formula  space group  case  theory  remark  result
tetragonal HgZn3Te4  I-42m  temperature: 300  Boltzmann equation in r²SCAN  -  lattice thermal conductivity (κxx + κyy + κzz)/3 at room temperature (r2SCAN, BTE) 2.79 W m-1 K-1; κ_lat along the lowest-conductivity axis (T = 300 K, r²SCAN) 2.64 W m-1 K-1; κL,max/κL,min at room temperature (r2SCAN, BTE) 1.09; r2SCAN Boltzmann-equation mean phonon linewidth relative to frequency at room temperature 1.68 %; wave-like tunneling fraction of the lattice thermal conductivity at room temperature from the Boltzmann transport equation with r2SCAN 3.05 %
Zn3B7O13F boracite  -  -  r2SCAN meta-GGA  -  ab-plane hole mass 10 m_0; hole eff. mass (c direction) 4.1 m_0
orthorhombic CuHfSnS4  Imma  -  r2SCAN meta-GGA  -  unscreened intraband plasma energy 2.46 eV; lowest of the three principal unscreened plasma energies 1.88 eV; lowest volume plasmon energy Ep 0.90 eV; width Δ(ħω) of the transparency band above the plasmon 0.14 eV; αs (opaque sample) 68 %; daylight transmittance of a 10 nm film 51 %
ruthenium in contact with gallium phosphide (001)  -  -  r²SCAN with HSE06 band edges  this method failed a lab check: a barrier's change between two contacts on one III–V crystal; this method failed a lab check: a barrier's change between two nitrides or other such compounds on Si or Ge  n-SBH 1.26 eV; p-SBH 0.97 eV
tetragonal MgFe2Rh4Al  P4/mmm  -  r2SCAN meta-GGA  -  relative change in magnetic moment per unit volumetric strain, (dM/M)/(dV/V) 0.26; B 195 GPa
Ce2BiCuS5  Pnma  -  r2SCAN meta-GGA  -  conduction-band density-of-states effective mass 5.0 m_0; effective density of states in the conduction band at room temperature 2.8e+20 cm^-3; energy separation to the next conduction band of the same spin 0.00 eV; energy separation to the opposite-spin conduction band minimum 0.23 eV; mh* 13 m_0; hole DOS effective mass 5.1 m_0
tetragonal Mg2AgGe  P4/mmm  -  r2SCAN meta-GGA  -  Vzz at the Ge nucleus -2.31 ×10²¹ V/m²; Ge quadrupolar asymmetry parameter ηQ 0.00; magnitude of the Ge quadrupole coupling constant 10.9 MHz; highest nuclear quadrupole resonance frequency of germanium 1.82 MHz
scandium oxybromide/tungsten sulfoselenide bilayer  -  -  r²SCAN+rVV10 with HSE06 band edges  -  barrier height for electrons going from WSeS to ScOBr 0.715 eV